Simulation summary

| compound | space group | method | remark | result |
|---|---|---|---|---|
| BaPd2Ag10 | Fmmm | r2SCAN meta-GGA | - | real dielectric function ε1(633 nm) -10; imaginary permittivity ε″ at 633 nm 9.5 |
| Bi3La10Sb3 | P-62m, No. 189 | r2SCAN+rVV10 | - | total spin magnetization with SOC 3.39 μB per formula unit |
| H4NI | P4/nmm | rVV10 | - | minimum optical phonon frequency ω_min at the Γ point (imaginary modes negative) 53.56 cm^-1 |
| Hf(0001)/arsenene monolayer | - | r2SCAN+rVV10 with HSE06 band edges | the sheet didn't stay whole; this method failed a lab check: a barrier's change between two contacts, against spectra | n-type Schottky barrier height 1.181 eV; p-type Schottky barrier height 0.924 eV |